{"compound": "cubic CoS", "space_group": "F-43m", "method": "LDA", "volume of the unit cell (Z = 4) [Å³]": 114.3, "volume per atom [Å³]": 14.29}
{"compound": "monoclinic Bi2Ge2Te5", "space_group": "Cm", "method": "PET-OMat-S (machine-learned potential)", "unit cell volume [Å³]": 615.3, "number of formula units Z": 2}